DFT results

Calculations on PdRhSb [P4/nmm] with derived from the RPA on a second structure type (on r2SCAN's orbitals) yield an abs(E_RPA − E_RPA(half-Heusler)) of 159 meV atom⁻¹.